First-principles data

compound	symmetry	theory	result
CsCl-type LaHg	Pm-3m, #221	PBEsol+SOC	unit cell volume 56.10 Å³; number of formula units Z 1
Mo4PtNi	P2/m, #10	DFT-r2SCAN	unit cell volume (Z = 2) 176.3 Å³
V6WFe	P4/mmm, #123	SevenNet-l3i5 (machine-learned potential)	unit cell volume 107.0 Å³; number of atoms in the cell 8; volume per atom 13.37 Å³
Na3Ca2TaO6	Fddd	DFT-r2SCAN	unit cell volume 1218 Å³; number of atoms in the cell 96
ScZnAg2	P4mm	DFT-PBEsol	unit cell volume (Z = 1) 68.99 Å³
BaCo2O4	Ama2, #40	r²SCAN+U	unit cell volume 437.6 Å³; number of formula units Z 4; volume per atom 15.63 Å³
V5MoFe4	P4/mmm	DFT-PBEsol	unit cell volume 119.8 Å³; number of atoms in the cell 10
GdAsO3	P63/mmc, #194	DFT-HSE06	unit cell volume 141.5 Å³; number of atoms in the cell 10
ZrSi3CGe3	R3m, #160	PET-OMat-S (machine-learned potential)	unit cell volume (hexagonal axes, 24 atoms) 456.1 Å³
CoTiCl6	R-3, #148	DFT-HSE06	unit cell volume (hexagonal axes, Z = 3) 536.5 Å³; volume per atom 22.35 Å³
YSc4N5	I4/m	PET-OMAD-S+D3(BJ) (machine-learned potential)	unit cell volume 230.2 Å³; number of formula units Z 2; volume per atom 11.51 Å³
Cd2Zn2STeSe2	Amm2, #38	PET-MAD-S 1.6 (machine-learned potential)	unit cell volume 419.8 Å³; number of formula units Z 2
Pd4SnBi	F-43m	rev-vdW-DF2	unit cell volume (24 atoms) 444.2 Å³; volume per atom 18.51 Å³
RbCmTe4	P4/nbm, #125	r²SCAN+rVV10	unit cell volume 428.2 Å³; number of atoms in the cell 12
B8 MgTe	-	DFT-r2SCAN	unit cell volume 105.0 Å³; number of formula units Z 2
ZrNbFe2P2	Pmn21, #31	DFT-r2SCAN	unit cell volume 158.1 Å³; number of atoms in the cell 12
AcTiGe3	P63/mmc	DFT-r2SCAN	unit cell volume (10 atoms) 214.7 Å³; volume per atom 21.47 Å³
LiY9W4O24	P-1, #2	DFT-r2SCAN	unit cell volume 505.4 Å³; number of formula units Z 1
Nd11Ni4In9	Cmmm	DFT-r2SCAN	unit cell volume (Z = 2) 1235 Å³
Ti2RhGe2	C2/m, #12	DFT-r2SCAN	unit cell volume 315.0 Å³; number of formula units Z 4
K3NaC4N4	Fmm2, #42	PET-OMAD-S (machine-learned potential)	unit cell volume 982.5 Å³; number of formula units Z 4; volume per atom 20.47 Å³
ordered Mg0.2Zn0.8O	R3m, #160	DFT-PBEsol	unit cell volume (hexagonal axes) 355.5 Å³; number of atoms in the cell 30; volume per atom 11.85 Å³
vaterite CaCO3	C2/c, #15	DFT-r2SCAN	unit cell volume (60 atoms) 750.6 Å³
Al4TeSSe2	P3m1, #156	r²SCAN+D4	unit cell volume (8 atoms) 206.6 Å³
AlSiS	Cmcm, #63	DFT-r2SCAN	unit cell volume (Z = 8) 690.5 Å³
RbBC	P63/mmc, #194	DFT (LDA)	unit cell volume 73.69 Å³; number of atoms in the cell 6; volume per atom 12.28 Å³
Hg2Nb2O7 pyrochlore	-	r²SCAN+SOC	unit cell volume 1151 Å³; number of atoms in the cell 88
Ga4TeSeS2	P3m1	PET-OMAD-S+D3(BJ) (machine-learned potential)	unit cell volume 180.5 Å³; number of atoms in the cell 8
Sc3WN5	P1, #1	DFT-r2SCAN	unit cell volume (9 atoms) 110.5 Å³; volume per atom 12.28 Å³
BaIn6Ga2	P4/mmm, #123	DFT-r2SCAN	unit cell volume (Z = 1) 237.1 Å³
Co3Pt3Ni2	Immm, #71	PET-OMat-S (machine-learned potential)	unit cell volume 204.7 Å³; number of atoms in the cell 16
hexagonal-diamond Ge	-	PET-OMAD-S (machine-learned potential)	unit cell volume 91.07 Å³; number of atoms in the cell 4